MACE-MPA-0 (machine-learned potential) run on Ca2FeI6 (Fm-3m, cubic) finished: unit-cell volume (Z = 4) = 1310 Å³
GGA-PBEsol run on hexagonal TaB2 finished: unit cell volume (3 atoms) = 27.16 Å³, volume per atom = 9.052 Å³
SevenNet-l3i5 (machine-learned potential) run on Ca4Mg (P-42_1c, tetragonal) finished: volume of the unit cell (10 atoms) = 397.9 Å³, volume per atom = 39.79 Å³
MACE-MPA-0 (machine-learned potential) run on TiAg2 (Cmcm, orthorhombic) (remark: not the ground state) finished: cell volume (12 atoms) = 208.7 Å³
r²SCAN run on TlHF2 (I4/mcm, tetragonal) finished: cell volume V (16 atoms) = 244.8 Å³
GGA-PBE run on K2LiCuTe2 (Ibam, orthorhombic) finished: volume of the conventional unit cell (24 atoms) = 696.7 Å³
PBE+D3(BJ) run on NbSnS4 (P2/m, monoclinic) finished: volume of the conventional unit cell (6 atoms) = 126.1 Å³, volume per atom = 21.02 Å³
r2SCAN+D4 run on Ta3Te2 (P-3m1, trigonal) finished: unit cell volume (Z = 1) = 115.5 Å³
GGA-PBE run on GeSiCSn (Pmm2, orthorhombic) finished: volume of the conventional unit cell = 74.95 Å³, number of atoms in the cell = 4
r²SCAN run on Al3In5Ga2As10 (Pm, monoclinic) finished: unit cell volume = 510.3 Å³, number of atoms in the cell = 20
PET-OMAD-S (machine-learned potential) run on CsLi2Br3 (P-4m2, tetragonal) finished: unit cell volume = 173.6 Å³, number of atoms in the cell = 6
r²SCAN run on Ti2RuNi2Ga5 (P4/mmm, tetragonal) finished: unit cell volume = 137.6 Å³, number of formula units Z = 1, volume per atom = 13.76 Å³
r²SCAN run on Ir2B (P63/mmc) finished: unit cell volume (Z = 2) = 71.04 Å³, volume per atom = 11.84 Å³
SCAN+rVV10 run on PuGe3 (Pm-3m) (remark: not the ground state) finished: conventional cell volume (Z = 1) = 72.88 Å³
rVV10 run on In2SiS3 (P-1, triclinic) finished: volume of the unit cell (12 atoms) = 314.2 Å³
GGA-PBEsol run on Al5GaN6 (C2/m, monoclinic) finished: conventional cell volume = 203.3 Å³, number of atoms in the cell = 24
GGA-PBE run on Mg2Ir5B2P (P4/mbm, tetragonal) finished: conventional cell volume (20 atoms) = 257.2 Å³
SCAN run on MgPdCuGa (F-43m) finished: volume of the unit cell (Z = 4) = 227.0 Å³, volume per atom = 14.19 Å³
r²SCAN run on Sr2TiGeO6 (P4/mmm, tetragonal) finished: unit cell volume (10 atoms) = 114.8 Å³, volume per atom = 11.48 Å³
r²SCAN run on Zr2CN4 (P-3m1) finished: volume of the unit cell = 88.06 Å³, number of atoms in the cell = 7
r²SCAN run on ScSbFe2O6 (R3) (remark: not the ground state) finished: unit cell volume (hexagonal axes, Z = 3) = 337.7 Å³
LDA run on K2PdBr4 (P4/mmm, tetragonal) finished: unit cell volume (7 atoms) = 209.5 Å³
r2SCAN+rVV10 run on Hg2AuAlSe4 (I-42m, tetragonal) finished: unit cell volume (Z = 2) = 422.1 Å³
r2SCAN+rVV10 run on Pb2Ti2O5S (Amm2) finished: unit cell volume = 299.4 Å³, number of atoms in the cell = 20, volume per atom = 14.97 Å³
r²SCAN run on Hf2WNi4Ge4 (Immm, orthorhombic) finished: volume of the conventional unit cell = 312.9 Å³, number of atoms in the cell = 22
SevenNet-0 (machine-learned potential) run on TiAg2F8 (P-3m1, trigonal) finished: volume of the conventional unit cell = 161.7 Å³, number of formula units Z = 1
rev-vdW-DF2 run on LaPdAs (P6_3/mmc, hexagonal) finished: unit cell volume (6 atoms) = 135.9 Å³
r2SCAN+rVV10 run on ErOI (P4/nmm) finished: volume of the unit cell = 137.2 Å³, number of formula units Z = 2
r2SCAN+SOC run on Ag2GeS3 (Cc, monoclinic) finished: volume of the unit cell (24 atoms) = 533.2 Å³
r²SCAN run on In2GaAlN4 (P-42m, tetragonal) finished: unit cell volume = 104.8 Å³, number of formula units Z = 1
r²SCAN run on CdZnAl3InO8 (Cm) finished: cell volume = 304.1 Å³, number of atoms in the cell = 28, volume per atom = 10.86 Å³
vdW-DF-cx run on β-UO3 finished: cell volume V = 605.6 Å³, number of atoms in the cell = 40